Computed values

[DFT-PBEsol] WPd2 (Immm): lowest optical phonon at the zone centre (negative if imaginary) = 121.7 cm⁻¹
[DFT-PBEsol] MgSc2GeO6 (P-3m1): lowest optical phonon at the zone centre (negative if imaginary) = 55.49 cm⁻¹
[DFT-PBEsol] tetragonal LaVO4 (I41/amd), +1% uniaxial strain along [001]: lowest optical phonon at the zone centre (negative if imaginary) = 82.14 cm⁻¹, mean lattice thermal conductivity at 300 K = 7.186 W/(m K), lattice thermal conductivity across the c axis at 300 K = 6.528 W/(m K), lattice thermal conductivity along the c axis at 300 K = 8.503 W/(m K), mean lattice thermal conductivity at 300 K with a single isotope of each element = 7.192 W/(m K)
[BEEF-vdW] HgLi2S2 (I4/mmm): lowest optical phonon at the zone centre (negative if imaginary) = -81.36 cm⁻¹
[DFT-r2SCAN] PdSbAs (Pmn21): lowest optical phonon at the zone centre (negative if imaginary) = 84.06 cm⁻¹
[MACE-MPA-0 (machine-learned potential)] As2O2Te (I4/mmm): lowest optical phonon at the zone centre (negative if imaginary) = -176.7 cm⁻¹
[DFT-PBEsol] MgSSeZn (R3m), at 1 GPa: lowest optical phonon at the zone centre (negative if imaginary) = 36.98 cm⁻¹, mean electronic relative permittivity = 5.562, long-wavelength refractive index (mean over directions) = 2.358, birefringence (extraordinary less ordinary index) = -0.051
[DFT-r2SCAN] Hg3Te4Zn (R3m): lowest optical phonon at the zone centre (negative if imaginary) = 17.83 cm⁻¹, lattice thermal conductivity across the c axis at 300 K = 1.044 W/(m K)
[DFT-HSE06] NbSi4Ti (C2/m): lowest optical phonon at the zone centre (negative if imaginary) = 171.0 cm⁻¹
[DFT-r2SCAN] AlB2N3 (P3m1): lowest optical phonon at the zone centre (negative if imaginary) = 247.2 cm⁻¹, mean lattice thermal conductivity at 300 K = 105.1 W/(m K), lattice thermal conductivity across the c axis at 300 K = 115.6 W/(m K), lattice thermal conductivity along the c axis at 300 K = 83.96 W/(m K), mean lattice thermal conductivity at 300 K with a single isotope of each element = 111.9 W/(m K)
[DFT-r2SCAN] 21H-carborundum (P3m1), +3% biaxial strain in the (0001) plane: lowest optical phonon at the zone centre (negative if imaginary) = 45.89 cm⁻¹, mean electronic relative permittivity = 6.761, long-wavelength refractive index (mean over directions) = 2.600, birefringence (extraordinary less ordinary index) = -0.021 [observed: unstrained SiC (trigonal): refractive index 2.654 (293 K); unstrained SiC (α (4H or 6H)): size of the birefringence 0.043 (single crystal, at 589 nm); unstrained SiC (α): electronic permittivity 6.7 (from n squared)]
[EAM (force field)] Ag3Zr (P6_3/mmc): lowest optical phonon at the zone centre (negative if imaginary) = 48.56 cm⁻¹
[DFT-r2SCAN] Ga4O7Sr (C2/c), +0.8% uniaxial strain along [001]: lowest optical phonon at the zone centre (negative if imaginary) = 75.39 cm⁻¹
[PET-OMAD-S (machine-learned potential)] CGe3Si6 (R3m): lowest optical phonon at the zone centre (negative if imaginary) = 56.13 cm⁻¹
[DFT-PBEsol] RhSn2 (I4/mcm), +2% biaxial strain in the (110) plane: lowest optical phonon at the zone centre (negative if imaginary) = 89.79 cm⁻¹
[PET-OMAD-S (machine-learned potential)] As2Ga5N2Sb (R3m): lowest optical phonon at the zone centre (negative if imaginary) = 35.85 cm⁻¹
[r²SCAN+D3(BJ)] fluorotribromomethane (Pnma), at 6 GPa: lowest optical phonon at the zone centre (negative if imaginary) = 40.86 cm⁻¹
[DFT-PBEsol] CSi6Sn3 (Imm2), +2% biaxial strain in the (001) plane: lowest optical phonon at the zone centre (negative if imaginary) = 54.18 cm⁻¹
[PET-OMAD-S (machine-learned potential)] As6Ga5In3P2 (R3m): lowest optical phonon at the zone centre (negative if imaginary) = 24.60 cm⁻¹
[PET-OMAD-S (machine-learned potential)] Ag2Ca3 (Immm): lowest optical phonon at the zone centre (negative if imaginary) = 56.15 cm⁻¹
[GFN1-xTB (tight binding)] wurtzite GaAs (P63mc), -3% biaxial strain in the (11-20) plane: lowest optical phonon at the zone centre (negative if imaginary) = 40.26 cm⁻¹
[CHGNet 0.3.0 (machine-learned potential)] dicalcium cuprate (Immm), +2% biaxial strain in the (100) plane: lowest optical phonon at the zone centre (negative if imaginary) = 120.8 cm⁻¹
[PET-OMat-S (machine-learned potential)] ClEuF (P4/nmm): lowest optical phonon at the zone centre (negative if imaginary) = 73.22 cm⁻¹
[r²SCAN+D3(BJ)] tantalum(IV) selenide (R-3m): lowest optical phonon at the zone centre (negative if imaginary) = 152.4 cm⁻¹